TlI-type silver(I) chloride; r²SCAN+rVV10; conventional cell volume (Z = 4): 158.5 Å³
rhombohedral Ba4CeS6 (R-3c); r²SCAN+rVV10; conventional cell volume (hexagonal axes): 1959 Å³; number of formula units Z: 6
trigonal BaRh2O6 (P-31m); r2SCAN meta-GGA; conventional cell volume: 132.2 Å³; number of atoms in the cell: 9
tetragonal YFeGa5 (P4/mmm); r2SCAN meta-GGA; conventional cell volume (Z = 1): 122.1 Å³
tetragonal Cs4RbNp3O12 (I4/mmm); r²SCAN+U; conventional cell volume (40 atoms): 726.8 Å³
RbAuC2 (P4/mmm); r2SCAN meta-GGA; conventional cell volume (4 atoms): 104.8 Å³; volume per atom: 26.20 Å³
CsGe4BSe10 (I-4); r²SCAN+rVV10; conventional cell volume: 1115 Å³; number of formula units Z: 2; volume per atom: 34.83 Å³
rhombohedral vanadium diselenide (VSe2) (R-3m); r²SCAN+rVV10; conventional cell volume (hexagonal axes): 188.8 Å³; number of formula units Z: 3; volume per atom: 20.98 Å³
tetragonal Fe4Co3 (I4/mmm); PET-OMat-S (machine-learned potential); conventional cell volume (Z = 2): 161.1 Å³
monoclinic CuMgO2 (C2/m); r²SCAN+U; conventional cell volume: 77.60 Å³; number of formula units Z: 2; volume per atom: 9.700 Å³
VMnNi6 (Cmmm); r²SCAN+rVV10; conventional cell volume: 174.2 Å³; number of formula units Z: 2
trigonal ScCuSe2 (P-3m1); DFT (PBEsol); conventional cell volume: 74.05 Å³; number of atoms in the cell: 4
monoclinic Rb4FeCrO8 (P21/m); r²SCANh; conventional cell volume: 511.8 Å³; number of formula units Z: 2
tetragonal AgCuIn2Se4 (I-4); r2SCAN meta-GGA; conventional cell volume: 420.0 Å³; number of formula units Z: 2; volume per atom: 26.25 Å³
orthorhombic Hf2O (Pnnm); DFT (PBEsol); conventional cell volume: 89.68 Å³; number of formula units Z: 2; volume per atom: 14.95 Å³
orthorhombic KBr2Cl (Pnma); r²SCAN+rVV10; conventional cell volume: 469.8 Å³; number of atoms in the cell: 16